Calculated properties

| crystal | space group | functional | unit-cell volume (Z = 1) [Å³] |
|---|---|---|---|
| Ag5Pb2O6 | #162 | PET-OMat-S (machine-learned potential) | 205.9 |